Simulation summary

LiGaO2 (lithium gallium oxide) in I41/amd
functional: DFT (r2SCAN)
volume of the conventional unit cell (Z = 4): 138.7 Å³

ilmenite-type ZnSnO3 in R-3
functional: DFT-PBEsol
volume of the conventional unit cell (hexagonal axes): 343.6 Å³
number of formula units Z: 6

3R-CaSi2 in R-3m
functional: DFT (LDA)
volume of the conventional unit cell (hexagonal axes): 191.9 Å³
number of formula units Z: 3

tetragonal ZrO2
functional: DFT (LDA)
volume of the conventional unit cell: 64.61 Å³
number of formula units Z: 2

Na4C4P3N in Amm2
functional: DFT-PBEsol
volume of the conventional unit cell: 483.3 Å³
number of atoms in the cell: 24
volume per atom: 20.14 Å³

SrCeCu2O4 in C2/m
functional: r²SCAN+U
volume of the conventional unit cell: 275.2 Å³
number of formula units Z: 2
volume per atom: 17.20 Å³

TaNbN in P4/nmm
functional: PET-OMAD-S (machine-learned potential)
volume of the conventional unit cell (Z = 2): 77.69 Å³
volume per atom: 12.95 Å³

Mg2SnPbPAs3 in P1
functional: PET-OMAD-S (machine-learned potential)
volume of the conventional unit cell: 220.2 Å³
number of formula units Z: 1

cubic perovskite KPbBr3
functional: DFT-PBE
volume of the conventional unit cell: 212.6 Å³
number of atoms in the cell: 5

A-type La2O3
functional: hybrid DFT (HSE06)
volume of the conventional unit cell (5 atoms): 81.66 Å³

double perovskite Ba2MgOsO6
functional: DFT (r2SCAN)
volume of the conventional unit cell: 526.8 Å³
number of atoms in the cell: 40

Pt3V2S8 (platinum vanadium sulfide) in Pbam
functional: DFT (r2SCAN)
volume of the conventional unit cell (Z = 2): 500.5 Å³

AuSbV2O7 in C2
functional: DFT-PBEsol
volume of the conventional unit cell: 325.2 Å³
number of atoms in the cell: 22

WCr4 in I4/m
functional: DFT (r2SCAN)
volume of the conventional unit cell: 123.5 Å³
number of atoms in the cell: 10
volume per atom: 12.35 Å³

WC-type HfS
functional: MACE-MPA-0 (machine-learned potential)
volume of the conventional unit cell (2 atoms): 34.32 Å³
volume per atom: 17.16 Å³

Ca-La-Y-Zn compound Ca2LaYZn2 in Pm
functional: HISS+SOC
volume of the conventional unit cell: 183.8 Å³
number of atoms in the cell: 6

fcc Pt
functional: DFT-PBEsol
volume of the conventional unit cell: 60.16 Å³
number of atoms in the cell: 4

Ta-Nb-Mo compound TaNbMo3 in I4mm
functional: DFT (r2SCAN)
volume of the conventional unit cell: 164.6 Å³
number of atoms in the cell: 10
volume per atom: 16.46 Å³

SnCdHg2S4 (tin cadmium mercury sulfide) in I-4
functional: DFT (r2SCAN)
volume of the conventional unit cell (Z = 2): 443.8 Å³

Li2GeSTe2 in P3m1
functional: DFT (r2SCAN)
volume of the conventional unit cell (6 atoms): 131.4 Å³

Ge2BiSbTe5 in Cm
functional: DFT (LDA)
volume of the conventional unit cell: 534.4 Å³
number of formula units Z: 2

Ba2LuInSe5 (barium lutetium indium selenide) in Cmc21
functional: r²SCAN+rVV10
volume of the conventional unit cell: 1054 Å³
number of formula units Z: 4
volume per atom: 29.29 Å³

BAs in P63/mmc
functional: GFN1-xTB (tight binding)
volume of the conventional unit cell (4 atoms): 68.65 Å³

wurtzite InSb in P63mc
functional: DFT-PBE
volume of the conventional unit cell (Z = 2): 144.4 Å³